DFT results

compound	space group	functional	result
Ba$_6$Mg$_2$MnHfMo$_2$O$_{18}$	Immm	r²SCAN+U	volume of the conventional unit cell 798.6 Å³; number of atoms in the cell 60; volume per atom 13.31 Å³
Ca$_2$MgGa$_3$	R-3m	vdW-DF3-opt1	volume of the conventional unit cell (hexagonal axes) 380.9 Å³; number of atoms in the cell 18; volume per atom 21.16 Å³
TaW$_4$Nb	Cmm2	PBEsol	volume of the conventional unit cell 194.8 Å³; number of formula units Z 2
3R-MoSe2	R3m	LDA	volume of the conventional unit cell (hexagonal axes, 9 atoms) 176.7 Å³
TiWN	P4/nmm	PET-OMAD-S (machine-learned potential)	volume of the conventional unit cell 70.84 Å³; number of atoms in the cell 6
half-Heusler LiZnN	-	HSEsol	volume of the conventional unit cell (12 atoms) 112.1 Å³
ordered HgS$_{0.25}$Se$_{0.5}$Te$_{0.25}$	R3m	Stillinger-Weber (force field)	volume of the conventional unit cell (hexagonal axes, 24 atoms) 685.8 Å³
Zn3MnVN4	P1	r2SCAN	volume of the conventional unit cell (18 atoms) 221.2 Å³; volume per atom 12.29 Å³
Ba$_2$AlAsO$_6$	Fm-3m	r2SCAN	volume of the conventional unit cell (40 atoms) 472.4 Å³
Sn	Pm-3m	rSCAN	volume of the conventional unit cell (1 atom) 28.62 Å³
Ta$_4$Pd	P4/nmm	r2SCAN	volume of the conventional unit cell 173.7 Å³; number of formula units Z 2; volume per atom 17.37 Å³
W3Co2Al	Fd-3m	r2SCAN	volume of the conventional unit cell (96 atoms) 1301 Å³
MnOF2	P4/mbm	r²SCAN+U	volume of the conventional unit cell (Z = 2) 102.7 Å³
C12H16Cl2CuN4O8	P-1	HSE06+D3(BJ)	volume of the conventional unit cell (Z = 1) 415.8 Å³
HfMoN$_2$	P6$_3$/mmc	r2SCAN	volume of the conventional unit cell 87.04 Å³; number of atoms in the cell 8
Na$_2$CrO$_4$	R-3	r2SCAN	volume of the conventional unit cell (hexagonal axes) 1880 Å³; number of atoms in the cell 126
Cu$_3$Zn$_3$P$_4$	P-43m	PET-OMAD-S (machine-learned potential)	volume of the conventional unit cell 161.5 Å³; number of formula units Z 1
AgHS	Aem2	r²SCAN+D3(BJ)	volume of the conventional unit cell 217.2 Å³; number of atoms in the cell 12
MgLaAgAu	R3m	r²SCAN+SOC	volume of the conventional unit cell (hexagonal axes, 12 atoms) 282.9 Å³
LuScSi$_2$O$_7$	C2	r2SCAN	volume of the conventional unit cell (Z = 2) 263.3 Å³; volume per atom 11.97 Å³
Y$_2$HfN$_3$	C2/m	SCAN+rVV10	volume of the conventional unit cell (Z = 2) 159.0 Å³
TaN	I4$_1$md	SevenNet-0 (machine-learned potential)	volume of the conventional unit cell (Z = 4) 87.80 Å³
TbPdIn	P-62m	r2SCAN	volume of the conventional unit cell 195.9 Å³; number of formula units Z 3; volume per atom 21.77 Å³
ordered RuGe$_{0.5}$Si$_{0.5}$	P2$_1$	PET-OMat-S (machine-learned potential)	volume of the conventional unit cell (8 atoms) 111.6 Å³; volume per atom 13.95 Å³